Formula	Symmetry	Method	Unit cell volume [Å³]	Number of formula units Z
titanium manganese ruthenium phosphide (TiMn3RuP4)	P2_1/m	r2SCAN+rVV10	245.0	2